r²SCAN+rVV10 predicts that cesium tetrabromozincate (Cs2ZnBr4) [Pnma, no. 62] has a crystal density of 4.20 g/cm3, a signed distance to the hull of all other phases (positive above) of -18 meV atom⁻¹ and a cohesive energy Ec of 2.99 eV/atom.

r2SCAN gives YPt2Al [P63/mmc] a crystal density of 11.27 g/cm3, a cohesive energy Ec of 6.03 eV/atom and a Fermi-level density of states of 0.49 per eV per atom.

PBE gives TaB3 [R-3m, no. 166] a crystal density of 9.86 g/cm3, a signed distance to the hull of all other phases (positive above) of 12 meV atom⁻¹, a cohesive energy Ec of 7.21 eV/atom and a Fermi-level density of states of 0.07 per eV per atom.

r²SCAN+rVV10 gives NaYCu2O4 [P21/m] a crystal density of 5.16 g/cm3, a signed distance to the hull of all other phases (positive above) of 34 meV atom⁻¹ and a cohesive energy Ec of 5.06 eV/atom.

PBE gives BiVO4 [C2] a crystal density of 2.69 g/cm3, a signed distance to the hull of all other phases (positive above) of 144 meV atom⁻¹ and a cohesive energy Ec of 5.24 eV/atom. As measured, BiVO4 (pucherite, Pbcn) has a density of 6.57 g/cm³.

r2SCAN gives Sn2Mg2YLi [P-3m1, no. 164] a crystal density of 4.53 g/cm3, a signed distance to the hull of all other phases (positive above) of -5 meV atom⁻¹, a cohesive energy Ec of 3.13 eV/atom and a Fermi-level density of states of 0.18 per eV per atom.

r2SCAN predicts that LuTlS2 [R-3m, no. 166] has a crystal density of 7.35 g/cm3 and a cohesive energy Ec of 4.76 eV/atom.

PBE predicts that IrKTe2 [R-3m, no. 166] has a crystal density of 7.00 g/cm3 and a cohesive energy Ec of 3.77 eV/atom.

r2SCAN gives NbYN2 [P6_3/mmc, no. 194] a crystal density of 7.16 g/cm3 and a cohesive energy Ec of 6.68 eV/atom.

r2SCAN gives copper(II) chromate (CuCrO4) [Cmcm, no. 63] a crystal density of 4.28 g/cm3 and a cohesive energy Ec of 4.56 eV/atom.

r2SCAN gives C14 VBe2 [P63/mmc] (no spin) a crystal density of 3.97 g/cm3, a cohesive energy Ec of 4.33 eV/atom and a Fermi-level density of states of 0.479 per eV per atom. When VBe2 (P63/mmc) is measured, the density is 3.8 g/cm³.

PBE gives SbBO3 [C2, no. 5] a crystal density of 3.13 g/cm3, a signed distance to the hull of all other phases (positive above) of 25 meV atom⁻¹ and a cohesive energy Ec of 5.49 eV/atom.